{"compound": "(010) orthorhombic N4OTi5 surface", "space_group": "Immm", "method": "DFT (r2SCAN)", "electron work function [eV]": 2.61}
{"compound": "RhTi", "system": "slab model of the (001) surface, approx. thickness 8 Å, Au instead of the outermost Rh", "method": "DFT (LDA)", "electron work function [eV]": 4.22}
{"compound": "(111) cubic Al20LaTi2 surface", "space_group": "Fd-3m", "system": "outermost layer 3 Al, subsurface TiAl3", "method": "DFT (r2SCAN)", "electron work function [eV]": 4.36}
{"compound": "(10-10) hexagonal FeS6Ta3 surface", "space_group": "P6322", "system": "outermost layer FeTa2S4, subsurface FeTa2S4", "method": "DFT (r2SCAN)", "electron work function [eV]": 4.43}
{"compound": "(101) tetragonal CaCo2GeSi surface", "space_group": "I4mm", "system": "outermost layer Co, subsurface Ge", "method": "DFT (r2SCAN)", "electron work function [eV]": 4.90}
{"compound": "(0001) hexagonal LaMg3 surface", "space_group": "P63/mmc", "system": "7.9 Å slab", "method": "vdW-DF-C09", "electron work function [eV]": 2.48}
{"compound": "(100) orthorhombic Ge2Ir2Ta surface", "space_group": "Pnnm", "system": "outermost layer Ge, subsurface Ir", "method": "DFT (r2SCAN)", "electron work function [eV]": 4.75}
{"compound": "Ca2ScO3", "space_group": "Immm", "system": "(010) surface", "method": "r2SCAN+rVV10", "electron work function [eV]": 3.15}
{"compound": "(010) orthorhombic In3O2Sr7 surface", "space_group": "Cmmm", "system": "outermost layer Sr2O, subsurface SrIn", "method": "DFT (r2SCAN)", "electron work function [eV]": 2.58}
{"compound": "Co3Si", "space_group": "P63/mmc", "system": "(20-21) surface, no spin", "method": "DFT (PBEsol)", "electron work function [eV]": 5.00}
{"compound": "(001) orthorhombic La2Ni2Zn surface", "space_group": "Immm", "system": "outermost layer La, subsurface Ni2Zn", "method": "DFT (r2SCAN)", "electron work function [eV]": 2.30}
{"compound": "Hf", "space_group": "P63/mmc", "system": "(10-10) surface, ending in half a plane of Hf over Hf", "method": "DFT (r2SCAN)", "electron work function [eV]": 3.75, "measured": "Hf (cubic, Im-3m): work function 3.53 eV (high-temperature phase, wire heated in vacuum, thermionic emission)"}
{"compound": "(010) orthorhombic BCo2Fe surface", "space_group": "Pnma", "system": "6.5 Å slab", "method": "DFT (PBEsol)", "electron work function [eV]": 4.31}
{"compound": "(001) tetragonal LaNb4O6 surface", "space_group": "P4/mmm", "method": "DFT (r2SCAN)", "electron work function [eV]": 2.40}
{"compound": "Al8Si", "space_group": "I4/mmm", "system": "(100) surface, ending in 3 Al over 3 Al", "method": "DFT (r2SCAN)", "electron work function [eV]": 4.08}
{"compound": "(0001) hexagonal C2GaSnV4 surface", "space_group": "P-6m2", "method": "DFT (r2SCAN)", "electron work function [eV]": 4.72}